| crystal | space group | method | net magnetisation per formula unit [μ_B] |
|---|---|---|---|
| monoclinic Fe$_8$Al$_2$Si (iron aluminum silicide) | C2/m, no. 12 | DFT (r2SCAN) | 19.64 |